First-principles data

r2SCAN run on Ca3Mg2Au3 (space group P63/mcm, No. 193), neutral Mg_Ca, periodic cell with 32 atoms finished: density of states within about 0.4 eV of the Fermi level = 0.499 states/eV per atom
r2SCAN with spin–orbit coupling run on α-SnS (space group Pnma) (remark: The undoped crystal's own electrons and holes change the coefficient by 10 μV/K or more up to 10¹⁸ per cm³ at 900 K, and the second set's often at heavier doping and lower temperature too. Those values hang on the gap, and on giving electrons and holes the same relaxation time. r2SCAN usually makes a gap too narrow. HSE06 gives these bands a gap of 1.17 eV) finished: undoped Seebeck coefficient (600 K) = -313 μV/K, undoped Seebeck coefficient (900 K) = -236 μV/K
r2SCAN run on Sc2Ir12P7 (space group P-6, No. 174) finished: colour CIELAB (L*) = 74, colour CIELAB (a*) = 0.00, colour CIELAB (b*) = -2, colour CIELAB (C*) = 2
DSH run on Bi3GaO6 (space group P21/c, No. 14), N_O (site 2 of 3), on 1 of 24 sublattice sites finished: theoretical gap between filled and empty levels = 2.066 eV, net spin moment of the cell = 1 μB, largest spin moment on one atom = 0.592 μB